First-principles data

| Crystal | Theory | Grain boundary segregation free energy [eV] | E_seg at the most stable site [eV] | Misfit volume ΔV [Å³] |
|---|---|---|---|---|
| Cu alloyed with Sr (T = 750 K) | DFT-r2SCAN | -1.95 | -2.33 | 20.6 |